{"formula": "LaPd2Sb", "sg": "R-3m", "xc": "HSE06", "conventional cell volume (hexagonal axes, 12 atoms) [Å³]": 267.2, "volume per atom [Å³]": 22.26}
{"formula": "HgLa2O2S2", "sg": "#137", "xc": "r²SCAN", "conventional cell volume [Å³]": 290.2, "number of formula units Z": 2, "volume per atom [Å³]": 20.73}
{"formula": "beta-gallium(III) nitride", "xc": "PBEsol", "conventional cell volume (8 atoms) [Å³]": 91.02, "volume per atom [Å³]": 11.38}
{"formula": "HfTe2", "sg": "P-3m1", "xc": "PBE+D3(BJ)", "conventional cell volume [Å³]": 85.20, "number of formula units Z": 1}